DFT results

When the neutral Ag vacancy in NaAg$_3$S$_2$ (space group Fd$\bar{3}$m) (24-atom supercell, elemental reference states) is calculated with HSE06 (remark: doubtful: it includes the strain energy of another functional's geometry), the ΔE$_f$ is 1.26 eV. When the neutral Cl vacancy (site 3 of 3) in C$_3$Se$_2$Cl$_4$ (space group P2$_1$/m) (36-atom supercell, elemental reference states) is calculated with HSE06+D3(BJ) (remark: doubtful: it includes the strain energy of another functional's geometry), the ΔE$_f$ is 2.90 eV. When the neutral Te vacancy in Sc$_2$TeSe$_2$ (space group Immm) (under tellurium-rich conditions) is calculated with r2SCAN+rVV10, the ΔE$_f$ is 3.24 eV. We ran SevenNet-l3i5 (machine-learned potential) on the neutral F vacancy (11-fold site) in CaF$_2$ (space group P$\bar{6}$2m) (54-atom cell, Ca-rich growth conditions) and found that its ΔE$_f$ is 0.03 eV. We ran PBEsol on a neutral native Mg interstitial in MgNi$_2$AsO$_6$ (space group R3) (40-atom supercell, elemental reference states) and found that its ΔE$_f$ is -1.71 eV. When the neutral Sr vacancy in Sr$_2$Ir$_5$Ge$_4$ (space group Fmmm) (33-atom supercell, elemental reference states) is calculated with PET-OMat-S (machine-learned potential), the ΔE$_f$ is 3.19 eV. When a neutral Se-on-Ga antisite in a sheet of GaSe (36-atom cell, Ga-rich growth conditions) is calculated with PBEsol, the ΔE$_f$ is 4.03 eV. We ran PBEsol on the neutral Ba vacancy in Ba$_2$IrAgC (space group P4/mmm) (30-atom supercell, elemental reference states) and found that its ΔE$_f$ is 2.46 eV.